Within EAM (force field), NiAgCu5 (R3m) is found to have a volume of the unit cell (hexagonal axes, 21 atoms) of 266.8 Å³. cubic SiP2O7 (Pa-3, no. 205) was studied in r2SCAN+D4, where its volume of the unit cell equals 446.0 Å³ and its number of formula units Z equals 4. O3-NaCoO2 (R-3m) was studied in MACE-MPA-0 (machine-learned potential), where its volume of the unit cell (hexagonal axes, Z = 3) equals 120.2 Å³. Within r2SCAN meta-GGA, Li2RhGaO4 (P-3m1, no. 164) is found to have a volume of the unit cell (Z = 1) of 91.40 Å³. Within MACE-MPA-0 (machine-learned potential), FePdNi (Imm2) is found to have a volume of the unit cell of 78.20 Å³, a number of formula units Z of 2 and a volume per atom of 13.03 Å³. Ti2SnN (R3m, no. 160) was studied in HSE12s, where its volume of the unit cell (hexagonal axes, Z = 3) equals 168.0 Å³. Ca3RhZn3 (C2/m, no. 12) was studied in r2SCAN meta-GGA, where its volume of the unit cell equals 655.8 Å³ and its number of formula units Z equals 4. Within DFT (PBEsol), FeMoPSb (P3m1) is found to have a volume of the unit cell (Z = 1) of 60.98 Å³. Within r2SCAN meta-GGA, CdHg2Zn3Se6 (Pmm2) is found to have a volume of the unit cell (12 atoms) of 310.1 Å³. CoPt5Si3 (I-4m2, no. 119) was studied in PET-OMat-S (machine-learned potential), where its volume of the unit cell (Z = 2) equals 272.2 Å³. Within GFN1-xTB (tight binding), 3R-MoSSe (R3m) (remark: doubtful: it relaxed to a cell whose proportions differ from the given one's by over 8%) is found to have a volume of the unit cell (hexagonal axes, Z = 3) of 167.7 Å³ and a volume per atom of 18.64 Å³. Ti4S5Te3 (P3m1, no. 156) was studied in rVV10, where its volume of the unit cell (12 atoms) equals 275.2 Å³. Within r2SCAN meta-GGA, Nb2AuSn (P4/mmm, no. 123) is found to have a volume of the unit cell of 73.48 Å³ and a number of atoms in the cell of 4. Within DFT (PBE), VHfCN (P4/mmm) is found to have a volume of the unit cell (4 atoms) of 43.03 Å³. VZnAl2 (I-4m2, no. 119) was studied in HSE06 hybrid DFT, where its volume of the unit cell (Z = 2) equals 114.2 Å³. Ce2RhPt4Si3 (P4/nmm) was studied in r2SCAN meta-GGA, where its volume of the unit cell (20 atoms) equals 358.6 Å³.